Simulation summary

r²SCAN gives CuLa₂ in I4/mmm a mean Bader basin volume (La) of 30.2 Å³ and a mean Bader basin volume (Cu) of 26.4 Å³.
r²SCAN predicts that Fe₁₂Yb₂P₇ in P6̄ has a mean Bader basin volume (Yb) of 13.6 Å³, a mean Bader basin volume (Fe) of 10.8 Å³ and a mean Bader basin volume (P) of 16.3 Å³.
r²SCAN gives Mg3Ag4Ga in R-3m a mean Bader basin volume (Mg) of 6.1 Å³, a mean Bader basin volume (Ag) of 26.0 Å³ and a mean Bader basin volume (Ga) of 17.8 Å³.
r²SCAN gives Au₃Pd₄Sc in I4/mmm a mean Bader basin volume (Sc) of 9.8 Å³, a mean Bader basin volume (Pd) of 16.4 Å³ and a mean Bader basin volume (Au) of 18.2 Å³.
r²SCAN predicts that Na₂H₆TeO₁₀S in Cc has a mean Bader basin volume (Na) of 8.7 Å³, a mean Bader basin volume (H) of 1.6 Å³, a mean Bader basin volume (Te) of 8.5 Å³, a mean Bader basin volume (S) of 3.6 Å³ and a mean Bader basin volume (O) of 16.7 Å³.
r²SCAN predicts that GaZnPdNi in P4mm has a mean Bader basin volume (Ni) of 12.3 Å³, a mean Bader basin volume (Pd) of 16.4 Å³, a mean Bader basin volume (Zn) of 11.5 Å³ and a mean Bader basin volume (Ga) of 11.6 Å³.
r²SCAN gives Y2Mg15Zn2 in R-3m a mean Bader basin volume (Y) of 23.2 Å³, a mean Bader basin volume (Mg) of 12.4 Å³ and a mean Bader basin volume (Zn) of 32.9 Å³.
r²SCAN predicts that NaTlSe₂O₈ in C2/m has a mean Bader basin volume (Na) of 8.8 Å³, a mean Bader basin volume (Tl) of 15.4 Å³, a mean Bader basin volume (Se) of 8.6 Å³ and a mean Bader basin volume (O) of 16.6 Å³.
r²SCAN gives Ga₂Au₃Ca in C2/m a mean Bader basin volume (Ca) of 14.3 Å³, a mean Bader basin volume (Au) of 24.4 Å³ and a mean Bader basin volume (Ga) of 15.6 Å³.
r2SCAN+rVV10 predicts that HgBiSb in C2/m has a mean Bader basin volume (Hg) of 28.9 Å³, a mean Bader basin volume (Bi) of 29.9 Å³ and a mean Bader basin volume (Sb) of 31.9 Å³.
r²SCAN gives PdIr₂Sc₄ in R3̄m a mean Bader basin volume (Sc) of 11.2 Å³, a mean Bader basin volume (Ir) of 32.8 Å³ and a mean Bader basin volume (Pd) of 21.3 Å³.
r²SCAN predicts that Ta₃AsTe₃ in P6₃/m has a mean Bader basin volume (Ta) of 15.7 Å³, a mean Bader basin volume (As) of 21.6 Å³ and a mean Bader basin volume (Te) of 31.6 Å³.